First-principles data

## Ge, doped with 10^20.2 cm⁻³ Al, grown at 690 °C
HSE (25% exact exchange in Si, 33% in Ge) defect energies with mass action results
log10 hole carrier concentration (cm-3): 20.20
dopant supersaturation: -0.155 eV

## crystal of GaSb with zinc doping of 10^19.5 per cm³, thermally annealed at 350 °C following 700 °C growth at anion share 1 under hydrogen at 10^−3 bar
HSE (33% exact exchange) defect energies in mass action results
log10 hole carrier concentration (cm-3): 19.50
log10 of the solid solubility limit in atoms/cm³: 20.75
dopant supersaturation: -0.579 eV